Task: estimate the HSE06+D3 result for CuCd(SeO₃)₂ (space group #14) (remark: in its own antiferromagnetic order).
Answer: total magnetization per formula unit 0.00 μB

Task: estimate the rMS-RPBEl result for VPb2Cl6 (space group C2/m) (remark: another spin order may be lower).
Answer: total spin moment 3.00 μB per formula unit